r2SCAN meta-GGA gives YTiIr2Al [No. 119] a lattice parameter along the a axis of 4.020 Å and a lattice parameter c of 11.39 Å.
r²SCAN+rVV10 gives C9H11N3O3S2 [No. 2] an effective mass m_n* for electrons 19° away from [1−1−1] of 1.9 m0, a m_e* at 11° from b of 13 m0 and an effective mass m_n* for electrons 14° away from [1−11] of 47 m0.
r²SCAN with HSE06 band edges gives crystalline Ta3Lu on amorphous HfO2 (remark: a learned potential made the glass; doubtful) an E_F − E_v at the interface of 4.386 eV.
r²SCAN+U predicts that Cs4PuCl6 [No. 64] has an average net Bader charge per Cs atom of 0.86 e, an average net Bader charge per Pu atom of 1.55 e and an average net Bader charge per Cl atom of -0.83 e.
r²SCAN+U+rVV10 predicts that Co(NH3)2Cl2 [No. 12] has a F_vib including zero-point energy at 50 K of 200 meV/atom, a F_vib including zero-point energy at 100 K of 198 meV/atom, a F_vib including zero-point energy at 200 K of 188 meV/atom, a F_vib including zero-point energy at 298 K of 173 meV/atom, a F_vib including zero-point energy at 600 K of 101 meV/atom and a F_vib including zero-point energy at 1000 K of -36 meV/atom.
r2SCAN meta-GGA predicts that CdUTiO6 [No. 163] has an electron effective mass m_n* (density of states) of 18 m0, an effective density of states at the conduction band edge at 300 K of 1.9e+21 per cm³, an energy of the next conduction band above the lowest one of 0.00 eV, an effective hole mass of 1.7 m0, a m_dh* of 5.2 m0 and a N_v at 300 K of 3e+20 per cm³.
r²SCAN+rVV10 predicts that BSeCl [No. 186] has a formation enthalpy of -0.62 eV per atom.
PET-OMat-S (machine-learned potential) gives Pb6S2Se3Te [No. 12] a formation enthalpy of -0.52 eV per atom.
In the lab, Ca4Al6O12(SO4) (ye'elimite, I4132) shows a refractive index of 1.568 (at 589 nm). HSE06 hybrid DFT predicts that Ca4Al6O12(SO4) [I-4] has an electronic dielectric constant of 2.40, a refractive index of 1.55, a double refraction of 0.001, a sub-bandgap reflectance of 0.046 and an electronic polarizability of 30.1 Å³ per formula unit.
r²SCAN+U and HSE06 gives MgCrSF5 [No. 2] a ν of the strongest IR band of 518 cm-1, a highest infrared intensity among the vibrational modes of 453 km/mol, a total IR intensity of 2757 km/mol and a highest longitudinal-optic (LO) polar mode frequency of 650 cm-1.
GGA-PBEsol predicts that La3RuSi [No. 221] has a formation enthalpy of -0.14 eV per atom.
HSE06 with spin–orbit coupling gives conduction electrons in Ca2Mg2As2O [No. 139] a Seebeck coefficient at 300 K and a carrier concentration of 1e+18 cm⁻³ of -352 μV K⁻¹, a Seebeck coefficient at 300 K and a carrier concentration of 1e+19 cm⁻³ of -167 μV K⁻¹ and a Seebeck coefficient at 300 K and a carrier concentration of 1e+20 cm⁻³ of -48 μV K⁻¹.
r2SCAN meta-GGA gives BiCu2O2(AsO4) [Pnma] (at 300 K) a median velocity of phonons carrying heat along the worst-conducting direction of 1.6 km/s and a median lifetime of the phonons responsible for heat conduction along the hardest heat-flow direction of 15 ps.
r2SCAN meta-GGA gives MoRu7 [No. 187] an avg. Bader vol. (Mo) of 12.5 Å³ and an avg. Bader vol. (Ru) of 13.9 Å³.
r²SCAN+U gives MnIn2SnO6 [R3] an elastic constant C11 of 287 GPa, an elastic constant C12 of 150 GPa, an elastic constant C13 of 110 GPa, an elastic constant C33 of 220 GPa, an elastic constant C44 of 59.8 GPa and an elastic constant C14 of 10.6 GPa.
r²SCAN+rVV10 gives BaHf4S8 [No. 166] an electronic density of states at the Fermi level N(E_F) of 0.32 per eV per atom.
r2SCAN meta-GGA gives Mg2Rh3Sn2 [No. 160] a formation enthalpy of -0.60 eV per atom.
GGA-PBEsol gives La2YFeRu2Si6 [C2] a polycrystalline P-wave velocity of 5.519 km/s, a S-wave velocity of the polycrystalline material of 2.624 km/s and an elastic Debye temperature θ_D of 335.8 K.
r²SCAN with HSE06 band edges gives a Mg-for-Sc substitution (Mg_Sc) in wolframite-type scandium orthoniobate [No. 13] (at the defect's most favorable μ limit) (remark: further charges may be stable) a formation energy (charge +3, Fermi level at VBM) of -0.64 eV, a formation energy (charge +1, Fermi level at VBM) of 0.94 eV, a formation energy (charge 0, Fermi level at VBM) of 1.70 eV and a formation energy (charge -1, Fermi level at VBM) of 2.64 eV.
HSE06 hybrid DFT gives FeZrF6 [No. 148] a calculated band gap E_g of 3.84 eV.
r2SCAN meta-GGA predicts that Ba2MgO2Cl2 [No. 139] has a per-atom electron population of the occupied Ba(5p) states of 6.0, a normalized first moment of the occupied Ba 5p projected density of states about the VBM of -11.09 eV, a per-atom electron population of the occupied O(2p) states of 5.5, a normalized first moment of the occupied O 2p projected density of states about the VBM of -1.12 eV, a per-atom electron population of the occupied Cl(3p) states of 5.8 and a normalized first moment of the occupied Cl 3p projected density of states about the VBM of -3.16 eV.
r2SCAN meta-GGA gives Sc3MgAu2 [No. 26] a bare Drude plasma energy of 2.36 eV, a minimum unscreened plasma energy over polarizations of 1.83 eV, a lowest plasmon energy of 12.37 eV, a −Re(ε)/Im(ε) at a wavelength of 633 nm of 0.02, a total solar absorptance of an opaque surface of 46 % and a visible light transmittance of a 10 nm film of 32 %.
r2SCAN meta-GGA gives Ba2BiIrO6 [No. 2] a Ba-site V_zz of -1.50 ×10²¹ V/m², an EFG asymmetry parameter η at the Ba site of 0.45, a size of the Ba NMR quadrupolar coupling C_Q of 8.55 MHz, a highest-frequency Ba NQR line of 4.42 MHz and a Bi-site V_zz of 2.49 ×10²¹ V/m².
GGA-PBEsol predicts that CaAg2As2 [P-3m1] (remark: without LO-TO splitting) has a highest phonon wavenumber at q = 0 (without LO–TO splitting) of 200 cm-1.